Calculated properties

HSE predicts that La3CN [C2/m] has a total magnetic moment of 1.53 μB/formula unit. r²SCAN predicts that TaO (tantalum monoxide) [Pm-3m] has a total magnetic moment per formula unit of 0.00 μB. r2SCAN+D4 predicts that NbS3 [P21/m] has a magnetic moment of 0.00 μB/formula unit. r²SCAN predicts that SrAg2Se2 [I4_1/amd] has a net magnetic moment of 0.00 μB/formula unit. r²SCAN predicts that MnPbO3 [R3c] (remark: not the ground state) has a net magnetic moment of 3.02 μB per formula unit. r2SCAN+rVV10 gives Sn3Te2Se [Pnma] a total spin moment of 0.00 μB per formula unit. GGA-PBEsol predicts that Pt3Ni2Al [Cmmm] (remark: another spin order may be lower) has a total spin moment per formula unit of 1.12 μB. OFR2 gives TiPdGe [Pnma] a total magnetic moment of 0.00 μB/formula unit. r²SCAN gives KY(SO4)2 [P-3m1] a magnetic moment per formula unit of 0.00 μB. PBEsol+U predicts that CrBO4 [I-4] (remark: another spin order may be lower) has a magnetic moment of 1.00 μB/formula unit. r²SCAN gives V5Si3 [I4/mcm] a total spin moment of 0.00 μB/formula unit. r2SCAN+U gives Fe2GeO5 [P-1] a net magnetic moment of 0.00 μB/formula unit. r²SCAN gives Ti6CrRu5 [Immm] a total spin moment of 1.29 μB per formula unit. BLYP predicts that KEuGeS4 [P2_1] has a magnetic moment of 6.00 μB per formula unit. HSEsol gives H2CoO2 [P-3m1] (remark: other calculations of this phase find no net moment) a total spin moment of 3.0 μB per formula unit. PBE+U gives NaSrCoF6 [P1] (remark: another spin order may be lower) a total spin moment per formula unit of 4.00 μB. r2SCAN+rVV10 gives FeMnCo2Pt8 [P-31m] (remark: another spin order may be lower) a magnetic moment of 13.80 μB per formula unit. r2SCAN+rVV10 gives Ag2BeSiTe4 [I-42m] a total spin moment of 0.00 μB per formula unit. GGA-PBEsol predicts that Fe3CoPdNi [P4mm] (remark: another spin order may be lower) has a total magnetic moment per formula unit of 10.81 μB. r²SCAN gives Ti5Os2O2 [I4/mmm] a net magnetic moment of 0.00 μB per formula unit. r2SCAN+rVV10 gives Ba11Sb4Te5 [Cc] a net magnetic moment of 0.00 μB per formula unit. WC predicts that PbFe2HfO6 [R32] (remark: another spin order may be lower) has a magnetic moment of 5.99 μB/formula unit. r²SCAN predicts that CaSnTeO6 [P312] has a magnetic moment of 0.00 μB/formula unit. r²SCAN gives LiGaSi [P6_3mc] a net moment of 0.00 μB/formula unit.